DFT results

Calculations on B2 PtAl with CHGNet 0.3.0 (machine-learned potential) yield a unit-cell volume of 29.51 Å³ and a number of formula units Z of 1. Calculations on Zr3N2 (space group Immm) with PET-OMAD-S (machine-learned potential) yield a unit-cell volume of 142.5 Å³, a number of formula units Z of 2 and a volume per atom of 14.25 Å³.